Calculated properties

Within r2SCAN+rVV10, CuMoTe₂S₆ in No. 2 is found to have a volume of the conventional unit cell (Z = 8) of 1863 Å³.
LiNbO3 in P4mm was studied in vdW-DF-cx, where its volume of the conventional unit cell (5 atoms) equals 62.46 Å³ and its volume per atom equals 12.49 Å³.
Ti₄O₅ in No. 229 was studied in r2SCAN, where its volume of the conventional unit cell (Z = 6) equals 549.7 Å³.
A15 Cr₃Ir was studied in r2SCAN, where its volume of the conventional unit cell (8 atoms) equals 104.9 Å³.
GaSF in No. 187 was studied in PBE, where its volume of the conventional unit cell equals 55.77 Å³ and its number of atoms in the cell equals 3.
CrMo₄ in No. 166 was studied in PET-OMat-S (machine-learned potential), where its volume of the conventional unit cell (hexagonal axes, 15 atoms) equals 224.9 Å³.
FeCo₃AlSi in No. 156 was studied in r2SCAN, where its volume of the conventional unit cell equals 66.18 Å³, its number of atoms in the cell equals 6 and its volume per atom equals 11.03 Å³.
Sr₂ZrPbO₆ in No. 38 was studied in SevenNet-0+D3(BJ) (machine-learned potential), where its volume of the conventional unit cell equals 301.2 Å³, its number of atoms in the cell equals 20 and its volume per atom equals 15.06 Å³.
Within LDA, As in Cmce is found to have a volume of the conventional unit cell of 174.2 Å³ and a number of atoms in the cell of 8.
Ra₄As₃PH₄ in No. 160 was studied in r2SCAN, where its volume of the conventional unit cell (hexagonal axes) equals 1024 Å³ and its number of formula units Z equals 3.
Within r2SCAN+U, LiMnVO₄ in No. 63 is found to have a volume of the conventional unit cell of 316.4 Å³, a number of atoms in the cell of 28 and a volume per atom of 11.30 Å³.
Within PBEsol, Fe₂Pt₃Ni₇ in No. 12 is found to have a volume of the conventional unit cell of 284.2 Å³ and a number of formula units Z of 2.
HfZrZnGa in No. 119 was studied in HSE06, where its volume of the conventional unit cell equals 146.9 Å³ and its number of atoms in the cell equals 8.
LaOS in Cmce was studied in r2SCAN+rVV10, where its volume of the conventional unit cell equals 463.9 Å³ and its number of atoms in the cell equals 24.
Within r2SCAN, VCuZn₆ in No. 123 is found to have a volume of the conventional unit cell of 107.2 Å³ and a number of atoms in the cell of 8.
Within r2SCAN, eta-Ti₄Cu₂O is found to have a volume of the conventional unit cell (Z = 16) of 1477 Å³.
Ag₃Cu₅ in No. 65 was studied in PBEsol, where its volume of the conventional unit cell equals 214.5 Å³, its number of atoms in the cell equals 16 and its volume per atom equals 13.41 Å³.
Within PBEsol, Hg2GeSiAs4 in C2 is found to have a volume of the conventional unit cell of 393.6 Å³ and a number of formula units Z of 2.
KEuPS4 in Pnma was studied in r2SCAN+rVV10, where its volume of the conventional unit cell (28 atoms) equals 703.1 Å³.
Li₄OBrCl in No. 63 was studied in MACE-MPA-0 (machine-learned potential), where its volume of the conventional unit cell equals 411.6 Å³ and its number of formula units Z equals 4.
Sc₂FeZnC in No. 123 was studied in r2SCAN, where its volume of the conventional unit cell (Z = 1) equals 76.50 Å³.
MgGa₆Al in No. 123 was studied in r2SCAN+rVV10, where its volume of the conventional unit cell equals 137.8 Å³ and its number of atoms in the cell equals 8.
Ti in Im-3m was studied in PBE, where its volume of the conventional unit cell equals 34.47 Å³, its number of atoms in the cell equals 2 and its volume per atom equals 17.23 Å³.
Within r2SCAN, Ba₃Zn₂In₂ in No. 12 is found to have a volume of the conventional unit cell (Z = 2) of 493.8 Å³ and a volume per atom of 35.27 Å³.
Within PBE, In₃PAsBi in No. 6 is found to have a volume of the conventional unit cell of 381.0 Å³ and a number of atoms in the cell of 12.
Within vdW-DF3-opt1, Mg₂NH in No. 166 is found to have a volume of the conventional unit cell (hexagonal axes) of 131.7 Å³ and a number of atoms in the cell of 12.
Within r2SCAN, Mg₄Pd₂CuAg in No. 166 is found to have a volume of the conventional unit cell (hexagonal axes, 24 atoms) of 387.8 Å³.
Cd₆Se₃TeS₂ in No. 157 was studied in Stillinger-Weber (force field), where its volume of the conventional unit cell equals 331.6 Å³, its number of atoms in the cell equals 12 and its volume per atom equals 27.64 Å³.
GeSi11 in P-4m2 was studied in LDA, where its volume of the conventional unit cell (12 atoms) equals 236.8 Å³.
Within PBEsol, NiAs-type PtSn in P63/mmc is found to have a volume of the conventional unit cell (4 atoms) of 80.17 Å³ and a volume per atom of 20.04 Å³.
Within PBEsol, ZnCdSe₄ in No. 14 is found to have a volume of the conventional unit cell of 264.9 Å³ and a number of formula units Z of 2.
HfTaNb₂C₄ in No. 160 was studied in PET-MAD-S 1.6 (machine-learned potential), where its volume of the conventional unit cell (hexagonal axes) equals 276.3 Å³ and its number of atoms in the cell equals 24.